## TaS5 in P21/m
r²SCAN+rVV10 results
reflectivity for light of wavelength 450 nm: 27 %
reflectivity for light of wavelength 550 nm: 33 %
reflectivity for light of wavelength 633 nm: 32 %
reflectivity for light of wavelength 650 nm: 31 %

## Na₄BiPu₃S₈ in R-3m, rhombohedral
r²SCAN results
average electron effective mass: 11.00 m0

## Li₅Cu₃O₆ in P1, triclinic
r²SCAN results
formation energy per atom: -1.46 eV atom⁻¹

## Cs₂PdF₅ in P4/mmm, tetragonal
r²SCAN results
distance to the convex hull: 0.0 meV/atom
cohesive energy: 3.61 eV atom⁻¹
crystallographic density D_x: 4.40 g cm⁻³

## Hf₄Ga₃ in P6/mmm, hexagonal
r²SCAN results
computed E_g^SOC: 0.00 eV

## W₂CoRh₅ in Amm2, orthorhombic
r²SCAN results
unscreened plasma frequency: 3.62 eV
root-mean-square Fermi velocity: 3.84 ×10⁵ m/s
ρ_0 × λ: 16.5 ×10⁻¹⁶ Ω m²
lowest Drude plasma frequency: 3.05 eV
max. plasma freq.: 4.00 eV
ρλ product along the best axis: 13.9 ×10⁻¹⁶ Ω m²

## La₂H₄Se in R-3m, rhombohedral
r²SCAN results
volume per atom: 15.4 A^3/atom

## AgIn₄Sn₄ in I-42m, tetragonal
r²SCAN results
lightness (L*): 94
CIE 1976 a* coordinate: 0.00
b*: 0.00
C* value in CIELAB color space: 0.00

## crystalline Re gate electrode on amorphous HfSiO₄, interfacial oxygen 4.5 nm⁻²
r²SCAN results
remark: a learned potential made the glass; this method failed its lab check
effective work function of the metal on the dielectric: 4.932 eV

## Fe₂Co₄InGa in P4/mmm, tetragonal
PET-OMat-S (machine-learned potential) results
mixing energy relative to FeCo₂Ga and FeCo₂In in the Fm-3m structure: 7.234 meV/atom

## ScZn₂SbS₅O in P1, triclinic
GGA-PBEsol results
compression modulus: 83 GPa

## CuC₄ONH₇Cl in C2/m, monoclinic, holes
r²SCAN+SOC results
remark: The holes are so heavy that they may hop rather than move in bands, which the calculation assumes
Seebeck coefficient at 900 K and a carrier concentration of 1e+18 cm⁻³: 785 μV K⁻¹
Seebeck coefficient at 900 K and a carrier concentration of 1e+19 cm⁻³: 586 μV K⁻¹
Seebeck coefficient at 900 K and a carrier concentration of 1e+20 cm⁻³: 387 μV K⁻¹
Seebeck coefficient at 900 K and a carrier concentration of 1e+21 cm⁻³: 182 μV K⁻¹